Computed values

formula, space group, lab value, method, remark, formation energy from the elements [eV atom⁻¹]
Al2CN, R-3m, -, r²SCAN, -, -0.6
tetragonal Ni₄FeS₄, "P4mm, #99", -, r²SCAN, -, -0.3
orthorhombic LaSi, "Cmcm, #63", LaSi (Pnma): formation enthalpy = -130 kJ/mol (298 K), r²SCAN, -, -0.8
rhombohedral Mg₄Rh₃Ag, "R3̄m, #166", -, r²SCAN, -, -0.4
NaCuSe, P4/nmm, -, r²SCAN, -, -0.7
hexagonal Hf₃Rh₂PdAl₃, "P6̄2m, #189", -, MS-B86bl, -, -0.9
rhombohedral Ag₂PbCdCl₆, "R3, #146", -, SCAN, doubtful: it includes the strain energy of another functional's geometry, -1.0
TiTaVIr, Pmmm, -, r²SCAN, -, -0.5